formula & space group & functional & result \\
\hline
tetragonal LaRhIrSi$_2$ & I$\bar{4}$m2, No. 119 & r2SCAN meta-GGA & permittivity at 633 nm (ε1) 3.7; permittivity at 633 nm (ε2) 16 \\
hexagonal TiRhPt & P6$_3$/mmc, No. 194 & r2SCAN meta-GGA & permittivity at 633 nm (ε1) 15; permittivity at 633 nm (ε2) 35 \\
SrPd3Zn2 & P6/mmm & r2SCAN meta-GGA & permittivity at 633 nm (ε1) -4.7; permittivity at 633 nm (ε2) 18 \\
tetragonal Fe$_4$CoB$_2$P & I4/mcm, No. 140 & r2SCAN meta-GGA & permittivity at 633 nm (ε2) 18 \\
BaNiHfS3 & Cmcm & r2SCAN meta-GGA & permittivity at 633 nm (ε1) 12; permittivity at 633 nm (ε2) 11 \\
rhombohedral Ti$_4$Ni$_3$Pd & R$\bar{3}$m, No. 166 & r2SCAN meta-GGA & permittivity at 633 nm (ε1) 2.6; permittivity at 633 nm (ε2) 11 \\
hexagonal WIrB$_4$ & P$\bar{6}$m2, No. 187 & r2SCAN meta-GGA & permittivity at 633 nm (ε1) 8.2; permittivity at 633 nm (ε2) 9.7 \\
Tb3Tl5 & Cmcm & r2SCAN meta-GGA & permittivity at 633 nm (ε1) -5.4; permittivity at 633 nm (ε2) 22 \\
orthorhombic Ni$_5$PtAl$_6$ & Cmmm, No. 65 & r2SCAN meta-GGA & permittivity at 633 nm (ε1) 1.2; permittivity at 633 nm (ε2) 7.2 \\
orthorhombic Mg$_2$CuAu$_3$ & Cmmm, No. 65 & r2SCAN meta-GGA & permittivity at 633 nm (ε1) -20; permittivity at 633 nm (ε2) 14 \\
tetragonal ZrTa$_4$Ir$_5$ & P4/mmm, No. 123 & r2SCAN meta-GGA & permittivity at 633 nm (ε1) 13; permittivity at 633 nm (ε2) 16 \\
TaW5Mo6 & Immm & r2SCAN meta-GGA & permittivity at 633 nm (ε1) -1.2; permittivity at 633 nm (ε2) 23 \\
orthorhombic ScAgGa & Imm2, No. 44 & r2SCAN meta-GGA & permittivity at 633 nm (ε1) -4.6; permittivity at 633 nm (ε2) 16 \\
monoclinic Sc$_3$Ni$_2$Ge$_4$ & C2/m, No. 12 & r2SCAN meta-GGA & permittivity at 633 nm (ε1) 3.4; permittivity at 633 nm (ε2) 19 \\
BaIn6Ga2 & P4/mmm & r2SCAN meta-GGA & permittivity at 633 nm (ε1) -24; permittivity at 633 nm (ε2) 29 \\
Sc6C2OS3 & C2/m & r2SCAN meta-GGA & permittivity at 633 nm (ε1) 5.8; permittivity at 633 nm (ε2) 2.0 \\
monoclinic IrVSe$_4$ & Cm, No. 8 & r2SCAN+rVV10 & permittivity at 633 nm (ε1) 15; permittivity at 633 nm (ε2) 11 \\
Sc2AlGe2 & P4/mbm & r2SCAN meta-GGA & permittivity at 633 nm (ε1) 9.9; permittivity at 633 nm (ε2) 25 \\
monoclinic Ca$_4$Ga$_2$Si$_5$ & P2/m, No. 10 & r2SCAN meta-GGA & permittivity at 633 nm (ε1) 3.1; permittivity at 633 nm (ε2) 16 \\
tetragonal Rh$_4$InGa$_3$ & I4/mmm, No. 139 & r2SCAN meta-GGA & permittivity at 633 nm (ε1) 3.2; permittivity at 633 nm (ε2) 14 \\
trigonal TiVC & P3m1, No. 156 & r2SCAN meta-GGA & permittivity at 633 nm (ε1) 7.2; permittivity at 633 nm (ε2) 23 \\
rhombohedral Hf$_2$Ni$_2$Be$_{15}$ & R$\bar{3}$m, No. 166 & r2SCAN meta-GGA & permittivity at 633 nm (ε1) -7.1; permittivity at 633 nm (ε2) 17 \\
tetragonal Sr$_2$Rh$_4$GeAs$_3$ & P$\bar{4}$m2, No. 115 & r2SCAN meta-GGA & permittivity at 633 nm (ε1) -3.5; permittivity at 633 nm (ε2) 11 \\
Rh3Ga & Pmmn & r2SCAN meta-GGA & permittivity at 633 nm (ε1) -10; permittivity at 633 nm (ε2) 32 \\
hexagonal Y$_3$Al & P6$_3$/mmc, No. 194 & r2SCAN meta-GGA & permittivity at 633 nm (ε1) -1.4; permittivity at 633 nm (ε2) 16 \\
tetragonal YPt$_2$Cu & P4/mmm, No. 123 & r2SCAN meta-GGA & permittivity at 633 nm (ε1) -1.7; permittivity at 633 nm (ε2) 31 \\
orthorhombic Ca$_2$Pd$_2$P & Immm, No. 71 & r2SCAN meta-GGA & permittivity at 633 nm (ε1) 7.2; permittivity at 633 nm (ε2) 22 \\
orthorhombic Mg$_{14}$NiGa & Amm2, No. 38 & r2SCAN meta-GGA & permittivity at 633 nm (ε1) -32; permittivity at 633 nm (ε2) 19 \\
monoclinic La$_6$Pt$_2$Se$_3$S & C2/m, No. 12 & r2SCAN+rVV10 & permittivity at 633 nm (ε1) 0.93; permittivity at 633 nm (ε2) 3.6 \\
Pd4BBi & C2/c & r2SCAN meta-GGA & permittivity at 633 nm (ε1) -5.5; permittivity at 633 nm (ε2) 18 \\
cubic MoCr$_3$ & Fm$\bar{3}$m, No. 225 & r2SCAN meta-GGA & permittivity at 633 nm (ε1) 26; permittivity at 633 nm (ε2) 36 \\
orthorhombic Ni$_2$GaGe$_3$ & C222$_1$, No. 20 & r2SCAN meta-GGA & permittivity at 633 nm (ε1) 1.9; permittivity at 633 nm (ε2) 26 \\